[HSE06] Ba3CaSe4 (P4/mmm): conventional cell volume (8 atoms) = 273.6 Å³
[r2SCAN] Lu2Si2O7 (P21/c): volume of the unit cell = 273.0 Å³, number of formula units Z = 2
[r2SCAN] In4NPAs2 (P3m1): unit cell volume (8 atoms) = 194.9 Å³
[PBEsol] In2Ga2P3Bi (R3m): conventional cell volume (hexagonal axes, 24 atoms) = 611.9 Å³
[r2SCAN] Mo2Co3Ni3 (P-6m2): cell volume (Z = 1) = 90.97 Å³
[PBEsol] Ba2SrRu3O9 (R-3m): unit-cell volume (hexagonal axes, 45 atoms) = 591.1 Å³
[PBEsol+D3(BJ)] Cu2ZnSnSSe3 (Cm): unit-cell volume (Z = 2) = 338.6 Å³, volume per atom = 21.16 Å³
[SevenNet-l3i5 (machine-learned potential)] Zr3HfAl2C2 (P-3m1): unit cell volume = 278.0 Å³, number of formula units Z = 2, volume per atom = 17.37 Å³
[r2SCAN] MgTiNiCu (F-43m): unit-cell volume = 221.4 Å³, number of formula units Z = 4
[r2SCAN] Cs2PoSeS (Imm2): unit cell volume (Z = 2) = 371.5 Å³
[HSE06+D3] Sr2SCl2 (R-3m): unit cell volume (hexagonal axes) = 429.6 Å³, number of atoms in the cell = 15
[r2SCAN] 4H-BaRhO3: unit-cell volume (20 atoms) = 275.6 Å³, volume per atom = 13.78 Å³
[r2SCAN] Sc5Bi4S (I4/mmm): unit cell volume = 507.3 Å³, number of formula units Z = 2, volume per atom = 25.37 Å³
[PBEsol] full-Heusler MnCo2Sn: volume of the conventional unit cell = 205.4 Å³, number of formula units Z = 4
[r2SCAN+rVV10] RbAgBi2Se4 (Cmc21): cell volume (Z = 4) = 943.7 Å³, volume per atom = 29.49 Å³
[PBEsol] Hf2AlN3 (Immm): unit cell volume = 126.5 Å³, number of atoms in the cell = 12
[LDA] KNO3 phase IV: unit cell volume = 277.2 Å³, number of formula units Z = 4
[PBEsol] GaAlP2 (P3m1): cell volume V = 81.18 Å³, number of atoms in the cell = 4
[HSE06] Be4CdSe5 (P3m1): unit cell volume (20 atoms) = 382.1 Å³
[r2SCAN] Ta3V (Cmcm): cell volume (16 atoms) = 271.1 Å³, volume per atom = 16.94 Å³
[r2SCAN+rVV10] ThMo6Te3Se5 (R3): conventional cell volume (hexagonal axes, Z = 3) = 1002 Å³
[HSE06] LaLi5F8 (I-4m2): unit cell volume = 311.6 Å³, number of atoms in the cell = 28
[MACE-MPA-0 (machine-learned potential)] CuAl2O4 (P-42m): conventional cell volume = 84.46 Å³, number of formula units Z = 1, volume per atom = 12.07 Å³
[PET-MAD-S 1.6 (machine-learned potential)] Nb3Ru3GeSi2 (P-62m): unit cell volume = 134.7 Å³, number of atoms in the cell = 9